DFT results

According to r2SCAN, Li2BaGeS4 [#121] has a unit-cell volume (Z = 2) of 361.8 Å³.

At the r²SCAN+rVV10 level, TlBiSnCl6 [#102] shows a unit-cell volume (18 atoms) of 596.2 Å³.

According to HSE06, BaMg3O4 [Pm-3m] has a unit-cell volume of 107.8 Å³ and a number of formula units Z of 1.

At the SevenNet-0 (machine-learned potential) level, BaPbSn2O6 [#123] shows a unit-cell volume of 143.8 Å³ and a number of formula units Z of 1.

According to MS1, Sc4AsP2Se [#123] has a unit-cell volume (Z = 1) of 158.9 Å³.

At the SCAN level, NbS2Cl2 [#12] shows a unit-cell volume of 448.0 Å³ and a number of formula units Z of 4.

According to GFN1-xTB (tight binding), AuAl3P4 [#156] has a unit-cell volume (Z = 1) of 170.9 Å³.

According to PBEsol, MnFe5Co6 [#65] (remark: doubtful) has a unit-cell volume (24 atoms) of 252.8 Å³ and a volume per atom of 10.53 Å³.

According to PBEsol, NaCa2BiO5 [#71] has a unit-cell volume (Z = 2) of 271.9 Å³ and a volume per atom of 15.11 Å³.

At the MACE-MPA-0 (machine-learned potential) level, V3C2 [#62] shows a unit-cell volume of 195.0 Å³ and a number of atoms in the cell of 20.

At the HSE06 level, Mg3NF3 [Pmmm] shows a unit-cell volume of 77.14 Å³, a number of formula units Z of 1 and a volume per atom of 11.02 Å³.

At the BEEF-vdW level, TiZn2Si [#12] shows a unit-cell volume of 116.0 Å³, a number of atoms in the cell of 8 and a volume per atom of 14.50 Å³.

According to PBE+U, Cs2Ni3TiF12 [R-3m] has a unit-cell volume (hexagonal axes, Z = 3) of 877.5 Å³.

According to vdW-DF3-opt1, ScNb2Mo [#71] has a unit-cell volume of 143.0 Å³ and a number of formula units Z of 2.

According to SevenNet-0 (machine-learned potential), ZrFe2Ge [#225] has a unit-cell volume of 221.9 Å³ and a number of atoms in the cell of 16.

According to r2SCAN, LiTaOsSn [#216] has a unit-cell volume (16 atoms) of 252.5 Å³.

According to r2SCAN, Ti2NbGe [#123] has a unit-cell volume (4 atoms) of 64.36 Å³ and a volume per atom of 16.09 Å³.

At the PET-OMAD-S (machine-learned potential) level, Be2Zn3S4Te [R3m] shows a unit-cell volume (hexagonal axes, Z = 3) of 563.1 Å³ and a volume per atom of 18.77 Å³.

According to MACE-MPA-0 (machine-learned potential), Cu2MnTiS4 [#121] (remark: not the ground state) has a unit-cell volume (16 atoms) of 313.2 Å³.

According to r²SCAN+D3(BJ), Hf3V2S10 [#12] has a unit-cell volume (30 atoms) of 615.5 Å³.

At the LDA level, halite (NaCl) shows a unit-cell volume of 164.5 Å³ and a number of atoms in the cell of 8.

At the PBEsol level, In2PAs [P3m1] shows a unit-cell volume (4 atoms) of 106.6 Å³.

At the r2SCAN level, Sr3Sc3Ge2NbO14 [#150] shows a unit-cell volume of 329.6 Å³ and a number of formula units Z of 1.

At the PBE level, CdHgAsI [#160] shows a unit-cell volume (hexagonal axes, Z = 3) of 424.6 Å³ and a volume per atom of 35.38 Å³.

According to r2SCAN, CuCmOS [P4/nmm] has a unit-cell volume of 126.7 Å³, a number of atoms in the cell of 8 and a volume per atom of 15.84 Å³.

According to PET-MAD-S 1.6+D3(BJ) (machine-learned potential), Mg4S3Te [#115] has a unit-cell volume (8 atoms) of 197.5 Å³.

According to r²SCAN+rVV10, RbAgZrBr6 [#163] has a unit-cell volume (Z = 2) of 632.5 Å³.

According to HSE06, In6NP4As [#146] has a unit-cell volume (hexagonal axes) of 863.5 Å³, a number of formula units Z of 3 and a volume per atom of 23.99 Å³.

At the HSE06 level, WNb2C2Si [#194] shows a unit-cell volume of 149.8 Å³ and a number of formula units Z of 2.

According to PBE, Pb4C3Ge [P-43m] has a unit-cell volume (8 atoms) of 178.4 Å³.

At the r2SCAN level, MnCo4Ni8 [C2/m] shows a unit-cell volume (26 atoms) of 280.7 Å³.

At the AM05 level, hcp Tl shows a unit-cell volume of 59.27 Å³ and a number of atoms in the cell of 2.